First-principles data

TiPtGa (P6$_{3}$/mmc)
functional: MACE-MPA-0 (machine-learned potential)
cell volume (6 atoms): 91.84 Å³
volume per atom: 15.31 Å³

Pt2WO5 (P1)
functional: r2SCAN
cell volume (80 atoms): 1070 Å³